Formula  Symmetry  System  Theory  Softest optical mode frequency at q = 0 (negative if unstable) [cm⁻¹]
Co2B  I4/mcm, tetragonal  +0.8% biaxial strain in the (001) plane  r²SCAN  159.9